crystal & space group & theory & result \\
\hline
Li$_4$CuCl$_5$ (lithium copper chloride) & P3m1, no. 156 & r²SCAN & unit cell volume 174.2 Å³; number of formula units Z 1 \\
C$_3$IrN$_3$Ra$_3$ & P6$_3$/m, no. 176 & r²SCAN & cell volume 463.4 Å³; number of atoms in the cell 20 \\